- BaSn4Te5 in I4/m, temperature: 600: PET-MAD, anharmonic (SCPH), on a structure that the potential relaxed and DFT didn't vibrational free energy F_vib at T = 600 K (SCPH, ML potential) -280.1 meV per atom, SCPH vibrational entropy S_vib at 600 K (MLIP) 693 J/(mol K), lowest temperature of dynamical stability from SCPH with an MLIP 430 K
- CsBa3SnBi in R3m, temperature: 600: PET-OMat, anharmonic (SCPH), on a structure that the potential relaxed and DFT didn't vibrational free energy F_vib at T = 600 K (SCPH, ML potential) -311.5 meV per atom, SCPH vibrational entropy S_vib at 600 K (MLIP) 449.4 J/(mol K), lowest temperature of dynamical stability from SCPH with an MLIP 0.0 K, degree of anharmonicity σ at 600 K from SCPH with a machine-learning interatomic potential, neglecting zero-point vibrations 0.41